formula	space group	case	method	result	measured
cebaite Ba3Ce2C5O15F2	-	-	r2SCAN+U	E above hull 1 meV/atom; D_calc 4.77 g cm⁻³	density 4.81 g/cm³ (cebaite-(Ce), monoclinic, calculated from X-ray cell)
orthorhombic Pb2BeS3	Immm	-	DFT-HSE06	electronic density of states near the Fermi level (within about 0.2 eV) 0.047 states/eV per atom	-
monoclinic UCa2Rb3O6	C2/m	-	r2SCAN+U	mean Rb Bader volume 23.2 Å³; mean Ca Bader volume 12.2 Å³; mean U Bader volume 15.7 Å³; mean O Bader volume 16.2 Å³	-
YCoGa	P-62m	(10-10) surface, 6.0 Å film	DFT-r2SCAN	workfunction 3.19 eV	-
trigonal PbAlTe3	P-31m	-	r2SCAN+rVV10	enthalpy of formation -0.19 eV atom⁻¹	-
orthorhombic Pt3Fe2 (1 0 0) surface	Fdd2	top layer Pt, then Fe	DFT-r2SCAN	local magnetic moment of the topmost Pt atoms 0.39 Bohr magnetons; local magnetic moment of the topmost Fe atoms 3.42 Bohr magnetons	-
InCl2I	C2/m	-	G0W0+BSE	binding energy of the lowest zero-momentum exciton 1.112 eV; lowest dipole-allowed exciton energy 3.443 eV; index of refraction n at a wavelength of 589 nm accounting for electron-hole attraction 1.929	-
Cu2Sb on Ge(111)	-	-	DFT-r2SCAN	interface energy 0.36 J/m^2	-